DFT results

Compound	Space group	Theory	Remark	net magnetization [μ_B/atom]
potassium lanthanum cadmium arsenide KLaCdAs2	Cmc2_1	r2SCAN+rVV10	-	0.00
titanium chromium carbide TiCrC2	R-3m	DFT (r2SCAN)	-	0.45
CaMg2I3Br3	P31m	optB88-vdW	-	0.00
hexachloroethane	R-3	optB86b-vdW	-	0.00
BSeBr	Pnma	DFT (r2SCAN)	-	0.00
Ca-Pb compound Ca5Pb3	P6_3/mcm	DFT (r2SCAN)	-	0.00
magnesium beryllium carbide MgBeC	P4/nmm	DFT (r2SCAN)	-	0.00
BaBi4O6Cl2	I4/mmm	r2SCAN+rVV10	-	0.00
barium platinum aluminum silicide BaPtAlSi2	I4mm	DFT (r2SCAN)	-	0.00
lithium niobium sulfide Li3NbS4	I-43m	HSEsol	-	0.00
sodium cobalt phosphate	Pc	DFT-PBE	-	0.00
HgAsO3	P-31m	r2SCAN+rVV10	-	0.00
niobium rhenium oxide NbReO6	C2/m	DFT (r2SCAN)	-	0.00
actinium platinum silicide AcPt2Si2	I4/mmm	DFT (r2SCAN)	-	0.00
lithium chromium fluoride LiCrF4	I4_1md	r2SCAN+U	the magnetic order is undecided	0.50
PtCu	Pm-3m	DFT (r2SCAN)	-	0.00
CuCoMnO4	Imma	r2SCAN+U	-	0.43
Ga2Si2O7	C2/m	hybrid DFT (HSE06)	-	0.00
Cs2Br3Cl3	P2_1/m	r2SCAN+rVV10	-	0.00
calcium cobalt silicide CaCo2Si2	I4/mmm	DFT (r2SCAN)	-	0.00
Cs2NiGeBr6	P-3m1	DFT (r2SCAN)	-	0.00
LaCu4PO	P-3	r2SCAN+rVV10	-	0.00
palladium chromium oxide PdCrO4	Pmn2_1	DFT (r2SCAN)	-	0.00
Ba-Cu-Zn compound BaCu2Zn	R-3m	DFT-PBEsol	-	0.00
cesium nickel oxide Cs3NiO3	Amm2	DFT (r2SCAN)	-	0.00
barium hydroxide	Pnma	DFT (r2SCAN)	-	0.00
CsHgSF	P-1	hybrid DFT (HSE06)	-	0.00
thallium magnesium tin selenide Tl2MgSnSe4	P4_2/mcm	r2SCAN+rVV10	-	0.00
niobium molybdenum oxide NbMo3O11	Cm	DFT (r2SCAN)	-	0.00
CBTS	Ama2	r2SCAN+rVV10	-	0.00
sodium fluoride NaF2	I4/mmm	r2SCAN+rVV10	-	0.00
Cd3Te2Br2	P-4m2	r2SCAN+rVV10	-	0.00